DFT-r2SCAN gives CsAlO2 (Fd-3m) a mean on site force constant (Cs) of 55 N/m, a mean on site force constant (Al) of 452 N/m and a mean on site force constant (O) of 250 N/m. r2SCAN+rVV10 gives BiSiTe3 (R-3) a mean on site force constant (Bi) of 76 N/m, a mean on site force constant (Si) of 199 N/m and a mean on site force constant (Te) of 89 N/m.